{"formula": "Zr2Ta2C3", "sg": "C2/m, No. 12", "xc": "PBEsol", "lowest zone-center optical phonon frequency (negative if imaginary) [1/cm]": 139.2}
{"formula": "LuAlB2O6", "sg": "R-3", "xc": "MACE-MPA-0 (machine-learned potential)", "lowest zone-center optical phonon frequency (negative if imaginary) [1/cm]": 136.8}
{"formula": "AgPdAl2", "sg": "Fm-3m, No. 225", "xc": "EAM (force field)", "lowest zone-center optical phonon frequency (negative if imaginary) [1/cm]": 104.7}
{"formula": "ZrSn2S3Se3", "sg": "P3m1, No. 156", "case": "uniaxial strain ε = -0.75% along [11-20]", "xc": "rVV10", "lowest zone-center optical phonon frequency (negative if imaginary) [1/cm]": 21.39}
{"formula": "MgSc2CAs", "sg": "P4/mmm, No. 123", "xc": "HSE06", "lowest zone-center optical phonon frequency (negative if imaginary) [1/cm]": 108.1}
{"formula": "NaYSeTe", "sg": "I2_12_12_1, No. 24", "xc": "SevenNet-0 (machine-learned potential)", "lowest zone-center optical phonon frequency (negative if imaginary) [1/cm]": 50.21}
{"formula": "V3Mo2", "sg": "R-3m, No. 166", "xc": "SevenNet-0 (machine-learned potential)", "lowest zone-center optical phonon frequency (negative if imaginary) [1/cm]": 126.5}
{"formula": "Gd3O", "sg": "P6_322, No. 182", "xc": "PBEsol", "lowest zone-center optical phonon frequency (negative if imaginary) [1/cm]": 66.82}
{"formula": "Ba2SeS2", "sg": "C2/m, No. 12", "xc": "r2SCAN", "lowest zone-center optical phonon frequency (negative if imaginary) [1/cm]": 21.02, "average electronic part of the relative permittivity": 5.570, "direction-averaged n(0)": 2.360}
{"formula": "Ba2GdSbO6 double perovskite", "xc": "HSE06", "lowest zone-center optical phonon frequency (negative if imaginary) [1/cm]": -70.05}
{"formula": "V6Zn2C", "sg": "I4/mmm", "xc": "PBEsol", "lowest zone-center optical phonon frequency (negative if imaginary) [1/cm]": 85.38}
{"formula": "Al5B2P5As2", "sg": "Imm2, No. 44", "xc": "MACE-MPA-0 (machine-learned potential)", "lowest zone-center optical phonon frequency (negative if imaginary) [1/cm]": 68.50}
{"formula": "Cs2MgH4", "sg": "I4/mmm, No. 139", "case": "uniaxial strain ε = -1.6% along [100]", "xc": "r2SCAN", "lowest zone-center optical phonon frequency (negative if imaginary) [1/cm]": 61.63}
{"formula": "CdZn2S3", "sg": "Imm2, No. 44", "xc": "r2SCAN", "lowest zone-center optical phonon frequency (negative if imaginary) [1/cm]": 63.74, "mean phonon thermal conductivity κph at a temperature of 300 K [W/m·K]": 13.33, "average κL at 300 K (isotopically pure) [W/m·K]": 14.04}
{"formula": "ZnMoN2", "sg": "P6_3mc, No. 186", "case": "+3% biaxial strain in (10-10), no Poisson relaxation", "xc": "r2SCAN", "lowest zone-center optical phonon frequency (negative if imaginary) [1/cm]": 55.31}
{"formula": "Cs2SrF4", "sg": "I4/mmm, No. 139", "case": "-0.5% isotropic strain within the (001) plane", "xc": "r2SCAN", "lowest zone-center optical phonon frequency (negative if imaginary) [1/cm]": 39.14, "average electronic part of the relative permittivity": 2.166, "direction-averaged n(0)": 1.472, "optical birefringence (extraordinary minus ordinary)": 0.013}
{"formula": "H2GaCl5", "sg": "P1, No. 1", "xc": "r²SCAN+D3(BJ)", "lowest zone-center optical phonon frequency (negative if imaginary) [1/cm]": 44.84}
{"formula": "TiTaMo2O6", "sg": "R3, No. 146", "xc": "PBEsol", "lowest zone-center optical phonon frequency (negative if imaginary) [1/cm]": 109.3}
{"formula": "ScPd4ZnGa2", "sg": "P4/mmm, No. 123", "xc": "PBEsol", "lowest zone-center optical phonon frequency (negative if imaginary) [1/cm]": 70.95}
{"formula": "K3In2Br5", "sg": "I4/mmm", "case": "+2.25% shear strain between [110] and [001]", "xc": "HSE06", "lowest zone-center optical phonon frequency (negative if imaginary) [1/cm]": 16.14}
{"formula": "Zr3ScCd4", "sg": "I4mm", "xc": "MACE-MPA-0 (machine-learned potential)", "lowest zone-center optical phonon frequency (negative if imaginary) [1/cm]": 67.30}
{"formula": "Mg2CdZnTe4", "sg": "Cm, No. 8", "case": "uniaxial strain ε = +1.5% along [010]", "xc": "PBEsol", "lowest zone-center optical phonon frequency (negative if imaginary) [1/cm]": 33.00, "average electronic part of the relative permittivity": 7.020, "direction-averaged n(0)": 2.650}
{"formula": "SnS2", "sg": "R-3m", "xc": "r²SCAN+D3(BJ)", "lowest zone-center optical phonon frequency (negative if imaginary) [1/cm]": 22.93}
{"formula": "RbC", "sg": "P-62m", "xc": "r2SCAN", "lowest zone-center optical phonon frequency (negative if imaginary) [1/cm]": -34.22, "average electronic part of the relative permittivity": 2.639, "direction-averaged n(0)": 1.625, "optical birefringence (extraordinary minus ordinary)": 0.087}
{"formula": "CuNiSn4", "sg": "R-3m, No. 166", "xc": "PBEsol", "lowest zone-center optical phonon frequency (negative if imaginary) [1/cm]": 67.72}
{"formula": "Sn2CSi", "sg": "P-6m2, No. 187", "xc": "SevenNet-l3i5 (machine-learned potential)", "lowest zone-center optical phonon frequency (negative if imaginary) [1/cm]": 42.67}
{"formula": "Y2CF2", "sg": "P-3m1, No. 164", "xc": "r2SCAN", "lowest zone-center optical phonon frequency (negative if imaginary) [1/cm]": 139.0, "average electronic part of the relative permittivity": 6.110, "direction-averaged n(0)": 2.472}
{"formula": "ordered In0.8Al0.2N", "sg": "Imm2, No. 44", "case": "uniaxial strain ε = -1.2% along [010]", "xc": "SevenNet-l3i5 (machine-learned potential)", "lowest zone-center optical phonon frequency (negative if imaginary) [1/cm]": 75.35}
{"formula": "BaSrMg", "sg": "F-43m, No. 216", "xc": "PBEsol", "lowest zone-center optical phonon frequency (negative if imaginary) [1/cm]": 84.53, "electronic mean free path ℓ at 300 K [nm]": 2.956}
{"formula": "Sr2PbO4-type cadmium stannate", "xc": "r2SCAN", "lowest zone-center optical phonon frequency (negative if imaginary) [1/cm]": 76.91, "mean phonon thermal conductivity κph at a temperature of 300 K [W/m·K]": 6.948, "average κL at 300 K (isotopically pure) [W/m·K]": 7.024}
{"formula": "Ga2AlBP4", "sg": "Amm2, No. 38", "case": "uniaxial strain ε = -4.5% along [010]", "xc": "r²SCAN+D4", "lowest zone-center optical phonon frequency (negative if imaginary) [1/cm]": 82.25}
{"formula": "Ba2LaBiO6", "sg": "C2/m, No. 12", "case": "uniaxial strain ε = -3% along [010]", "xc": "PET-OMAD-S+D3(BJ) (machine-learned potential)", "lowest zone-center optical phonon frequency (negative if imaginary) [1/cm]": 48.34}